DFT results

formula & space group & system & theory & result & experiment \\
\hline
Ti$_2$Ag & I4/mmm, no. 139 & -1.5% biaxial strain parallel to (001) & DFT-PBE & average DOS within approximately ±0.2 eV of the Fermi level 0.780 states/eV per atom; average v$_F$ 3.096 10⁵ m/s; strain energy E$_s$ 2.279 meV atom⁻¹; mean in-plane stress (negative in compression) -1.140 GPa & - \\
La$_3$NbSb$_5$ & P6$_3$/mcm, no. 193 & - & DFT-PBE & formation energy from the elements -0.9 eV per atom & - \\
EuF$_2$ & Fm-3m, no. 225 & - & DFT-r2SCAN & ρ 6.44 g/cm³; cohesive energy (E$_{coh}$) 5.40 eV per atom & density = 6.495 g/cm³ (293 K) \\
alpha-GeS & - & freestanding sheet, N = 2 layers & DFT (LDA) & cleaving energy 0.5 J/m2 & - \\
Er$_2$ZrS$_5$ & Pnma, no. 62 & - & DFT-r2SCAN & ρ 6.09 g/cm³; signed distance to the hull of all other phases (positive above) 12 meV atom⁻¹ & - \\
RbCoO$_2$ & I-42d, no. 122 & - & r²SCAN+U+rVV10 & largest atom-resolved magnetic moment 2.73 μB; saturation magnetization 0.00 T; energy by which FM order is favored over the best competing order -307 meV per magnetic atom & - \\
B2 TiPt & Pm-3m, no. 221 & - & r²SCAN+rVV10 & ρ 12.90 g/cm³; cohesive energy (E$_{coh}$) 6.34 eV per atom; DOS at the Fermi level 1.22 per eV per atom & - \\
CaGe$_2$ & P-3m1, no. 164 & - & DFT-r2SCAN & net spin moment 0.0 μ_B/atom & - \\